First-principles data

SnGe3SSe3 (Pm) was studied in DFT (r2SCAN), where its unit cell volume equals 194.5 Å³ and its number of formula units Z equals 1.
Within DFT (r2SCAN), Be3ZnSe4 (I-42m) is found to have a unit cell volume of 296.2 Å³ and a number of formula units Z of 2.
Within DFT (r2SCAN), Hg3SbS4 (P-43m) is found to have a unit cell volume (8 atoms) of 226.4 Å³.
Al3CuHf3Si2 (P-62m) was studied in DFT (r2SCAN), where its unit cell volume equals 144.9 Å³, its number of formula units Z equals 1 and its volume per atom equals 16.10 Å³.
Within DFT (r2SCAN), AgNaAs2S4 (P1) is found to have a unit cell volume of 178.6 Å³ and a number of atoms in the cell of 8.
Cr2Ag6O8BrCl (P4mm) was studied in PET-MAD-S 1.6 (machine-learned potential), where its unit cell volume (18 atoms) equals 291.7 Å³.
Within MACE-MPA-0 (machine-learned potential), Ni6CoMn (P4/mmm) is found to have a unit cell volume (8 atoms) of 89.79 Å³ and a volume per atom of 11.22 Å³.
Within DFT (r2SCAN), ZnErAsO (P4/nmm) is found to have a unit cell volume of 134.2 Å³ and a number of formula units Z of 2.
Si2CGe (R3m) was studied in PBE+D3(BJ), where its unit cell volume (hexagonal axes) equals 189.3 Å³, its number of formula units Z equals 3 and its volume per atom equals 15.77 Å³.
Within DFT (PBE), V5B4S4 (Imm2) is found to have a unit cell volume (26 atoms) of 299.3 Å³.
La2RhNi2 (Immm) was studied in PET-OMat-S (machine-learned potential), where its unit cell volume (10 atoms) equals 198.5 Å³.
Sn3Th3Y2 (P63/mcm) was studied in DFT (r2SCAN), where its unit cell volume equals 479.0 Å³ and its number of atoms in the cell equals 16.